zirconium germanate in I4_1/a
functional: HSE06, with r2SCAN's spin-orbit correction
calculated band gap in the photodiode: 5.77 eV

RhAsS in P2_13
functional: HSE06, with r2SCAN's spin-orbit correction
calculated band gap in the photodiode: 1.91 eV